| formula | symmetry | method | highest polar LO phonon frequency [cm⁻¹] |
|---|---|---|---|
| BaSn3S4 | Pm | r2SCAN and r2SCAN+rVV10 | 326 |
| β-MgMoO4 | - | r2SCAN meta-GGA | 1025 |
| MnO6SnY2 | R3 | r2SCAN+U and HSE06 | 649 |
| C2H6K3O8P | P-1 | r2SCAN and r2SCAN+rVV10 | 3578 |
| MgO8P2Sn | C2/m | r2SCAN meta-GGA | 1283 |
| Fe2O7P2 | P-1 | PBEsol+U | 1185 |
| MoTe2 | P-6m2 | r2SCAN and r2SCAN+rVV10 | 293 |
| BaH6IrNa | F-43m | r2SCAN meta-GGA | 1734 |
| yellow-phase RbSnI3 | Pnma | r2SCAN and r2SCAN+rVV10 | 146 |
| BaFGaO4Sr2 | I4/mcm | r2SCAN meta-GGA | 678 |
| NiO4S | Cmcm | r2SCAN+U and HSE06 | 1281 |
| As2CaSr2 | Ibam | r2SCAN and r2SCAN+rVV10 | 262 |
| Bi2Br9Cs3 | P-3m1 | r2SCAN and r2SCAN+rVV10 | 190 |
| CoMnO6Sc2 | P21/c | r2SCAN+U and HSE06 | 757 |
| AsCaSeY | R3m | r2SCAN and r2SCAN+rVV10 | 265 |
| Ga2Se2S | Cc | r2SCAN meta-GGA | 349 |
| In5RbS8 | C2/m | r2SCAN meta-GGA | 359 |
| Sn2SeS | P21/m | r2SCAN and r2SCAN+rVV10 | 270 |
| F7MnRb3 | P4/mbm | r2SCAN+U and HSE06 | 676 |
| Cu2MgSnTe4 | I-42m | r2SCAN and r2SCAN+rVV10 | 281 |
| TbCu3Fe4O12 | Im-3 | r2SCAN+U and PBEsol+U | 610 |
| Ca6NbO8 | Fm-3m | PBEsol+U | 583 |
| Cu2GaAlS4 | I-42m | r2SCAN meta-GGA | 467 |
| AgBS2 | R3c | r2SCAN meta-GGA | 970 |